Simulation summary

Ba$_{2}$Pd$_{4}$AlSn (P$\bar{3}$m1) / r2SCAN meta-GGA / incompressibility: 59 GPa
TaFe$_{4}$Rh (F$\bar{4}$3m) / r2SCAN meta-GGA / μ$_{0M}$: 1.47 T / DOS spin polarization at E$_{F}$: -59 %
BaPd$_{2}$H$_{4}$ (I4$_{1}$/a) / r2SCAN meta-GGA / minimum Pd–H interatomic distance: 1.73 Å / minimum Ba–H interatomic distance: 2.67 Å
Cu$_{2}$CdGeTe$_{3}$Se (Cm), 300 K / r2SCAN+rVV10 / median free path ℓ of the phonons that carry heat: 110 nm / median heat-carrier speed: 1.9 km s⁻¹ / thermal-conductivity-weighted median phonon lifetime: 52 ps
amorphous Zr$_{0.65}$Au$_{0.13}$Ni$_{0.12}$Si$_{0.1}$ / r2SCAN meta-GGA (remark: a learned potential made the glass) / density ρ: 7.90 g cm⁻³
CaZn$_{4}$O$_{5}$ (C2/m) / DFT (PBEsol) / ΔE$_{f}$: -1.7 eV atom⁻¹
Y$_{2}$MnSbO$_{7}$ (Imma) / r2SCAN+U and HSE06 / ε$_{s}$: 18
ZnTaO$_{3}$F (P$\bar{1}$), $\mathrm{Al_{Zn}}$ / r2SCAN with HSE06 band edges (remark: further charges may be stable) / no. of unpaired electrons for defect charge +1: 0.00 / no. of unpaired electrons for defect charge 0: 1